First-principles data

We ran r²SCAN on Fe$_{2}$OS$_{2}$Sr in No. 59 and found that its unit cell volume is 224.5 Å³ and its number of formula units Z is 2. When Ta4Mo3 in R3m is calculated with r²SCAN, the unit cell volume (hexagonal axes, 21 atoms) is 353.7 Å³. When MgNiGa5 in P4/mmm is calculated with GGA-PBEsol, the unit cell volume (7 atoms) is 113.5 Å³. We ran GGA-PBEsol on thiospinel CuTi2S4 in Fd-3m and found that its unit cell volume is 967.0 Å³ and its number of atoms in the cell is 56. When LiScSe$_{2}$ in No. 141 is calculated with r2SCAN+rVV10, the unit cell volume (Z = 4) is 322.9 Å³ and the volume per atom is 20.18 Å³. When ScTaO4 in P-4m2 is calculated with MACE-MPA-0+D3(BJ) (machine-learned potential), the unit cell volume is 63.09 Å³ and the number of formula units Z is 1. When Pt$_{4}$S$_{3}$Se in No. 115 is calculated with r2SCAN+rVV10, the unit cell volume is 153.1 Å³ and the number of formula units Z is 1. We ran r²SCAN on Cu$_{2}$F$_{8}$GdK in No. 97 and found that its unit cell volume (Z = 2) is 332.9 Å³ and its volume per atom is 13.87 Å³.